DFT results

[r²SCAN, against HSE06's band edges] zinc orthotitanate (Zn₂TiO₄) [Imma], aluminum interstitial defect: deepest defect level measured from the nearest band edge = 0.48 eV
[r²SCAN, against HSE06's band edges] cubic zirconium tungstate [P2₁3], aluminum substitutional on zirconium: deepest defect level measured from the nearest band edge = 1.55 eV, aluminum acceptor binding energy relative to the top of the valence band = 1.55 eV